Task: estimate the DFT (LDA) result for TiCaO2Te (P4/mmm).
Answer: volume of the conventional unit cell (5 atoms) 85.19 Å³

Task: estimate the DFT-r2SCAN result for Ga2Pt9Cr (P4/mmm).
Answer: unit cell volume (12 atoms) 178.8 Å³ and volume per atom 14.90 Å³

Q: What does DFT-PBEsol give for ScTaIn2As2 (F222)?
A: The conventional cell volume (24 atoms) is 453.0 Å³ and the volume per atom is 18.87 Å³.

Task: estimate the DFT-r2SCAN result for ZnRbBr3 (Pm-3m).
Answer: volume of the unit cell 144.7 Å³ and number of formula units Z 1

Q: What does DFT-r2SCAN give for GaIn6PAs6 (R3m)?
A: The unit cell volume (hexagonal axes) is 1147 Å³ and the number of formula units Z is 3.

Task: estimate the DFT-HSE06 result for Be2La2SiO7 (P21).
Answer: unit-cell volume (Z = 2) 286.6 Å³

Task: estimate the r²SCAN+U result for Ag2MnFe2P3O12 (C2/c).
Answer: volume of the unit cell (Z = 4) 908.8 Å³ and volume per atom 11.36 Å³

Q: What does DFT-PBEsol give for Zn2Pd2Hf (I4/mmm)?
A: The volume of the unit cell (10 atoms) is 154.9 Å³.

Q: What does HSE06+D3 give for Cl (C2/m)?
A: The unit-cell volume is 261.3 Å³, the number of atoms in the cell is 8 and the volume per atom is 32.66 Å³.

Task: estimate the r²SCAN+rVV10 result for W2Tl3Br9 (Cm).
Answer: unit cell volume 824.9 Å³ and number of formula units Z 2

Task: estimate the DFT-r2SCAN result for Sr2NiNbO6 (I4/m).
Answer: conventional cell volume (Z = 2) 239.6 Å³

Q: What does r²SCAN+D3(BJ) give for Al2AuBaGe (I4mm)?
A: The unit cell volume is 220.0 Å³, the number of atoms in the cell is 10 and the volume per atom is 22.00 Å³.

Q: What does HISS give for InZrY (I4mm)?
A: The volume of the conventional unit cell (6 atoms) is 153.5 Å³.

Task: estimate the DFT-r2SCAN result for BeCo5MnSi (P4/mmm).
Answer: unit cell volume (Z = 1) 83.84 Å³ and volume per atom 10.48 Å³

Task: estimate the DFT-r2SCAN result for PdTiZr (P4/nmm).
Answer: conventional cell volume (6 atoms) 108.0 Å³

Task: estimate the DFT-r2SCAN result for TaBiO4 (P2/c).
Answer: conventional cell volume 160.6 Å³ and number of formula units Z 2

Task: estimate the DFT-r2SCAN result for B2 FeV (remark: doubtful).
Answer: unit cell volume (Z = 1) 25.20 Å³ and volume per atom 12.60 Å³

Q: What does DFT-PBEsol give for B6NP5 (P3m1)?
A: The volume of the conventional unit cell is 127.8 Å³, the number of atoms in the cell is 12 and the volume per atom is 10.65 Å³.

Task: estimate the DFT-PBEsol result for Lu8O8H3F5 (R3m).
Answer: conventional cell volume (hexagonal axes, 72 atoms) 867.9 Å³

Q: What does DFT-PBEsol give for Mg2CaAs2 (P-3m1)?
A: The unit cell volume is 114.7 Å³, the number of atoms in the cell is 5 and the volume per atom is 22.95 Å³.

Task: estimate the DFT-PBE result for WZrSe8 (P422).
Answer: cell volume V 235.7 Å³ and number of formula units Z 1

Q: What does DFT-r2SCAN give for Sr2Ni3RhSn4 (P-4m2)?
A: The unit-cell volume (10 atoms) is 210.5 Å³.

Q: What does SCAN+rVV10 give for Rh2Ir (Immm)?
A: The unit cell volume (6 atoms) is 80.80 Å³.

Q: What does DFT-r2SCAN give for AgCu2NiSc4 (R-3m)?
A: The cell volume V (hexagonal axes, Z = 3) is 416.2 Å³.

Q: What does DFT-r2SCAN give for In2CoMg (Cmcm)?
A: The cell volume V is 305.4 Å³ and the number of formula units Z is 4.

Q: What does PET-OMat-S (machine-learned potential) give for Ta2WVC4 (Amm2)?
A: The unit cell volume (16 atoms) is 172.1 Å³.

Task: estimate the DFT-r2SCAN result for Al6Zn3SiP4Se8 (P2).
Answer: unit-cell volume 494.6 Å³ and number of formula units Z 1

Q: What does r²SCAN+rVV10 give for alpha-BeSO4?
A: The unit cell volume (Z = 2) is 135.1 Å³.

Q: What does DFT-r2SCAN give for Ti2Zn3Si (Cmmm)?
A: The volume of the conventional unit cell is 174.8 Å³, the number of formula units Z is 2 and the volume per atom is 14.57 Å³.

Task: estimate the DFT-PBEsol result for cubic double perovskite Sr2MnMoO6 (Fm-3m) (remark: doubtful).
Answer: unit cell volume 457.9 Å³, number of formula units Z 4 and volume per atom 11.45 Å³

Q: What does DFT-PBEsol give for Al2Sc3 (P42/mnm)?
A: The volume of the unit cell is 413.0 Å³, the number of atoms in the cell is 20 and the volume per atom is 20.65 Å³.

Q: What does DFT-r2SCAN give for In3Zr (I4/mmm)?
A: The unit cell volume (16 atoms) is 356.5 Å³.